DFT results

GGA-PBEsol run on Lu-Sc-Cu-Zn compound LuScCuZn in P4/nmm finished: unit cell volume (8 atoms) = 146.5 Å³
PET-OMat-S (machine-learned potential) run on NaCu3S2 (sodium copper sulfide) in R-3m finished: unit cell volume (hexagonal axes, Z = 3) = 302.5 Å³
SevenNet-l3i5 (machine-learned potential) run on La-Y-Al compound LaYAl6 in P-6m2 finished: unit cell volume (8 atoms) = 168.4 Å³, volume per atom = 21.05 Å³
GGA-PBEsol run on CuHgSSe in P3m1 finished: unit cell volume (8 atoms) = 178.8 Å³
r²SCAN run on Al2BPAs2 in P3m1 finished: unit-cell volume (Z = 1) = 114.8 Å³, volume per atom = 19.13 Å³
r²SCAN run on NaSc2BiO6 (sodium scandium bismuth oxide) in R3 finished: unit cell volume (hexagonal axes) = 382.1 Å³, number of atoms in the cell = 30
GGA-PBE run on Pb2TiZrO6 (lead titanium zirconium oxide) in P4/mmm finished: cell volume V = 135.6 Å³, number of formula units Z = 1
GGA-PBE run on zinc-blende ZnSe in F-43m finished: unit cell volume (Z = 4) = 188.2 Å³